First-principles data

According to r²SCAN, La$_5$Sc$_4$Pt$_4$ (I4/m) has a states at the Fermi level of 1.04 per eV per atom.
According to r²SCAN, HfPd$_8$Al$_2$ (Immm) has a states at the Fermi level of 0.33 per eV per atom.
At the r²SCAN level, Pt$_2$ZrAl (Pnma) shows a states at the Fermi level of 0.32 per eV per atom.
According to r²SCAN+rVV10, Y$_4$SbSe$_3$ (Cmmm) has a states at the Fermi level of 0.42 per eV per atom.
At the r²SCAN level, LaZn4 (I4/mmm) shows a states at the Fermi level of 0.67 per eV per atom.
At the r²SCAN level, Dy$_3$Ni$_{13}$B$_2$ (P6/mmm) shows a states at the Fermi level of 0.51 per eV per atom.
According to r²SCAN, YNi3Si (P4mm) has a states at the Fermi level of 0.68 per eV per atom.
According to r²SCAN+rVV10, VMoSe$_2$S$_2$ (P$\bar{6}$m2) has a states at the Fermi level of 0.21 per eV per atom.
At the r²SCAN level, V$_3$Ru$_5$ (Pbam) shows a states at the Fermi level of 0.37 per eV per atom.
At the r²SCAN level, La$_2$Al$_3$Ge (R$\bar{3}$m) shows a states at the Fermi level of 0.47 per eV per atom.
According to r²SCAN, Sr$_6$Ag$_5$Au (Cmmm) has a states at the Fermi level of 0.82 per eV per atom.
At the r²SCAN+rVV10 level, Mn$_2$TaSe$_6$ (C2/m) shows a states at the Fermi level of 0.35 per eV per atom.
According to r²SCAN, ordered Zr$_{1.5}$Ti$_{0.5}$As (Immm) has a states at the Fermi level of 0.39 per eV per atom.
According to r²SCAN, SrCu$_5$Au$_7$ (Imm2) has a states at the Fermi level of 0.26 per eV per atom.
At the r²SCAN level, ZrNi$_2$Ga$_5$ (I4/mmm) shows a states at the Fermi level of 0.31 per eV per atom.
At the r²SCAN level, Hf$_6$Ga$_2$Al (P$\bar{6}$2m) shows a states at the Fermi level of 0.75 per eV per atom.
According to r²SCAN, TiNbV (P4/nmm) has a states at the Fermi level of 1.01 per eV per atom.
At the r²SCAN+rVV10 level, AgSnTe$_3$ (C2/m) shows a states at the Fermi level of 0.16 per eV per atom.
According to r²SCAN+rVV10, CsCuCrTeSe$_2$ (P2$_1$/m) has a states at the Fermi level of 0.27 per eV per atom.
At the r²SCAN level, TaNb$_{14}$Pt (Cmmm) shows a states at the Fermi level of 1.04 per eV per atom.
At the r²SCAN level, Ir$_4$Zn$_5$ (I4/mmm) shows a states at the Fermi level of 0.53 per eV per atom.
According to r²SCAN, Sr2Pd4In3Bi (P-4m2) has a states at the Fermi level of 0.39 per eV per atom.
According to r²SCAN, Zr$_3$CoNiPdAl$_3$ (P$\bar{6}$) has a states at the Fermi level of 0.40 per eV per atom.
At the r²SCAN level, Hf2ZrAu (P4/mmm) shows a states at the Fermi level of 0.71 per eV per atom.
At the r²SCAN+rVV10 level, TlAuPaTe$_4$ (P2$_1$/m) shows a states at the Fermi level of 0.23 per eV per atom.
At the r²SCAN level, RbCuScS$_3$ (Cmcm) shows a states at the Fermi level of 0.50 per eV per atom.
At the r²SCAN level, Fe$_2$RuSi (Pmmm) shows a states at the Fermi level of 0.42 per eV per atom.
At the r²SCAN level, ordered Sr$_{0.5}$Ca$_{0.5}$Ni$_5$ (Pmmm) shows a states at the Fermi level of 0.89 per eV per atom.
According to r²SCAN, PdPt5Zn2 (Pbam) has a states at the Fermi level of 0.98 per eV per atom.
According to r²SCAN, Zr$_5$Ir$_2$In$_4$ (Pbam) has a states at the Fermi level of 0.25 per eV per atom.
According to r²SCAN+rVV10, YSc$_5$Sb$_6$ (C2/m) has a states at the Fermi level of 0.14 per eV per atom.
At the r²SCAN level, Cu$_7$Zn$_2$Al$_2$ (Imm2) shows a states at the Fermi level of 0.26 per eV per atom.